Computed values

| Formula | Symmetry | Method | Result |
|---|---|---|---|
| C24H26N2O14Zn2 | P-1 | r²SCAN+rVV10 | stiffness matrix element C45 -2.0 GPa; stiffness matrix element C46 -5.1 GPa; stiffness matrix element C56 -0.7 GPa |
| CuZnO(AsO4) | Pnnm | r²SCAN | stiffness matrix element C44 21.8 GPa; stiffness matrix element C55 30.7 GPa; stiffness matrix element C66 46.0 GPa |
| Heusler Co2FeGe | Fm-3m | r²SCAN | stiffness matrix element C11 301 GPa; stiffness matrix element C12 167 GPa; stiffness matrix element C44 136 GPa |
| Mg2NbN3 | C2/c | r²SCAN | stiffness matrix element C44 59.1 GPa; stiffness matrix element C55 110 GPa; stiffness matrix element C66 110 GPa; stiffness matrix element C15 11.8 GPa; stiffness matrix element C25 14.4 GPa; stiffness matrix element C35 -56.2 GPa |
| RhSi4As4 | P1 | r²SCAN | stiffness matrix element C11 148 GPa; stiffness matrix element C12 65.7 GPa; stiffness matrix element C13 58.7 GPa; stiffness matrix element C22 152 GPa; stiffness matrix element C23 57.5 GPa; stiffness matrix element C33 155 GPa |
| AgBi6O4(PO4)4 | P-1 | r²SCAN | stiffness matrix element C24 0.0 GPa; stiffness matrix element C25 1.2 GPa; stiffness matrix element C26 0.6 GPa; stiffness matrix element C34 4.5 GPa; stiffness matrix element C35 -1.0 GPa; stiffness matrix element C36 7.8 GPa |
| Mg5FeRh6 | Immm | r²SCAN | stiffness matrix element C44 85.6 GPa; stiffness matrix element C55 55.2 GPa; stiffness matrix element C66 85.6 GPa |
| RbErP2O7 | P2_1/c | r²SCAN | stiffness matrix element C46 -2.1 GPa |